According to r2SCAN+U, SrCe2O4 (Pnma) has a unit cell volume (28 atoms) of 456.4 Å³.

According to r2SCAN+rVV10, GdPt2Sn (P63/mmc, No. 194) has a unit cell volume (8 atoms) of 161.7 Å³.

At the hybrid DFT (HSE06) level, MgGeAs2 (I-42d) shows a unit cell volume of 395.5 Å³ and a number of atoms in the cell of 16.

According to PET-MAD-S 1.6 (machine-learned potential), In2MoO6 (P42/mnm, No. 136) has a unit cell volume (Z = 2) of 220.8 Å³.

At the PET-OMat-S (machine-learned potential) level, RuAg2 (Fm-3m, No. 225) shows a unit cell volume of 242.2 Å³ and a number of formula units Z of 4.

According to rev-vdW-DF2, In2CdGeSe4 (I-42m, No. 121) has a unit cell volume of 436.5 Å³ and a number of atoms in the cell of 16.

At the DFT (r2SCAN) level, Sc5FeZn4 (P4/mmm, No. 123) shows a unit cell volume of 181.2 Å³ and a number of atoms in the cell of 10.

According to BEEF-vdW, Al2BiAsTe4 (P2/m, No. 10) has a unit cell volume of 227.8 Å³ and a number of formula units Z of 1.

According to MACE-MPA-0 (machine-learned potential), Pb2GaNbO6 (P4/mmm, No. 123) has a unit cell volume (10 atoms) of 132.1 Å³.

According to hybrid DFT (HSE06), Li2HgGeS3Se (Cm) has a unit cell volume (Z = 2) of 352.8 Å³ and a volume per atom of 22.05 Å³.

According to SevenNet-l3i5 (machine-learned potential), ferroelectric LiTaO3 (R3c) has a unit cell volume (hexagonal axes, 30 atoms) of 327.4 Å³.

At the DFT (r2SCAN) level, SrCuHg2F8 (P-1, No. 2) shows a unit cell volume (12 atoms) of 172.2 Å³.